Calculated properties

DFT-r2SCAN predicts that monoclinic barium neodymium aluminum oxide (Ba₂NdAlO₅) (P2₁) has a ΔH_f of -3.25 eV atom⁻¹.

DFT-r2SCAN gives rhombohedral intermetallic SrCu₂Ag (R3m) a Sr 4d partial density of states at the Fermi level per eV per Sr atom of 0.48, a Cu 3d partial density of states at the Fermi level per eV per Cu atom of 0.086 and an Ag 4d partial density of states at the Fermi level per eV per Ag atom of 0.039.

DFT-r2SCAN gives trigonal intermetallic Nb₃Fe₈Ga (P3m1) a bulk modulus B of 160 GPa.

r²SCAN with HSE06 band edges predicts that Li_Mg in beta-NaFeO2-type MgSnN₂ (in equilibrium with the phases into which the crystal would decompose) (remark: further charges may be stable) has an E_form (E_F at midgap) of 2.06 eV.